Computed values

Y7Pd40PtSn8 intermetallic [I4/mmm], no spin by DFT-r2SCAN => theoretical band gap 0.00 eV